Simulation summary

## CsCl-type PdAl, Pd 3d XPS peak, reference: palladium, in space group 225
r²SCAN results
core-level binding energy referenced to the Fermi level: 337.10 eV
XPS binding energy shift: 2.02 eV
initial-state contribution to the binding energy shift: 1.28 eV
core-level shift due to final-state effects: 0.74 eV

## Ba4 Bi3 Na1 O12 (Im-3m, No. 229), electron transport
r2SCAN + spin-orbit coupling results
Seebeck coefficient at 900 K and a carrier concentration of 1e+18 cm⁻³: -493 uV/K
Seebeck coefficient at 900 K and a carrier concentration of 1e+19 cm⁻³: -303 uV/K
Seebeck coefficient at 900 K and a carrier concentration of 1e+20 cm⁻³: -131 uV/K

## film of Ir(001) on NaF(110) (rock salt structure)
r2SCAN+rVV10 results
separation between the metal and substrate slabs: 2.37 Å

## In1 Mn2 Pd9 (P4/mmm, No. 123)
r²SCAN results
bulk modulus B_0: 161 GPa